Calculated properties

Crystal	Symmetry	Case	Theory	Result
tetragonal Cs₂OsOCl₅	I4mm	-	r2SCAN+rVV10 shifted to the HSE06 gap	calculated absorption onset relative to the band gap 1.03 eV; energy at which direct absorption first reaches 10 per micrometre 3.00 eV; direct-transition absorption coefficient α(589 nm) 0.55 per μm; photovoltaic efficiency limit of a 0.5 μm film from direct optical transitions 5.3 %
monoclinic UO₂(O₂)·4H₂O	C2/c	-	r2SCAN+rVV10	first moment of the normalized uranium partial phonon density of states 148 cm⁻¹; first moment of the normalized oxygen partial phonon density of states 411 cm⁻¹; first moment of the normalized hydrogen partial phonon density of states 1673 cm⁻¹
monoclinic AuIn₆Bi₂	P2/m	-	r2SCAN+rVV10	mean atomic volume 28.6 A^3/atom
Sr2GaAl3	Pmm2	-	r²SCAN	mean atomic volume 27.6 A^3/atom
trigonal RbTlB₂Cl₈	P-3	-	r2SCAN+rVV10	Rb-site Vzz -3.52 ×10²¹ V/m²; (Vxx − Vyy)/Vzz at the Rb site 0.00; magnitude of the Rb quadrupole coupling constant 11.4 MHz; highest-frequency Rb NQR line 5.69 MHz; Tl-site Vzz 1.95 ×10²¹ V/m²; (Vxx − Vyy)/Vzz at the Tl site 0.00
hexagonal Y₃IrAl₃SnGe	P-6	+1.5% uniaxial strain along [11-20], other dimensions held	r²SCAN	DOS within ~0.2 eV of EF 0.254 states/eV per atom; strain-induced change in total energy 2.083 meV per atom; σ_uniaxial (tensile > 0) 2.142 GPa
orthorhombic CsAgUTe₃	Cmcm	-	r2SCAN+rVV10	largest sphere-integrated spin magnetisation 2.19 μB
triclinic KCaVO₄	P-1	temperature: 300	Boltzmann equation in PET-OMat, on a structure that the potential relaxed and DFT didn't	mean relative phonon linewidth at 300 K (BTE, machine-learning potential) 15.59 %